DFT results

[r²SCAN] Mg14NiCoO16 (P4/mmm): Curie–Weiss θ = -195 K, maximum magnon velocity = 28 km s⁻¹